| compound | symmetry | system | theory | result |
|---|---|---|---|---|
| thorium oxysulfide | P4/nmm, #129 | mobile electrons | r2SCAN + SOC | max. power factor/τ (T = 300 K) 3.3 ×10¹⁰ W/(m K² s); max. power factor/τ (T = 600 K) 9.0 ×10¹⁰ W/(m K² s); max. power factor/τ (T = 900 K) 16 ×10¹⁰ W/(m K² s) |
| barium telluride Ba₆Te₅ | C2/m, #12 | - | r2SCAN+rVV10 | net spin moment 0.08 μ_B/atom |
| AlPSe₄ | P4̄2c, #112 | mobile electrons | r2SCAN + SOC | thermopower at 900 K for a doping level of 1e+18 cm⁻³ -619 μV/K; thermopower at 900 K for a doping level of 1e+19 cm⁻³ -421 μV/K; thermopower at 900 K for a doping level of 1e+20 cm⁻³ -229 μV/K |
| CoNi₂Hg intermetallic | P4/mmm, #123 | cell parameters taken from CoNi₂Zn | DFT (PBEsol) | C12 239.3 GPa; C13 314.2 GPa; C33 402.9 GPa; C44 139.1 GPa; largest single-site spin moment (m_max) 1.581 μ_B; ν_H 0.363 |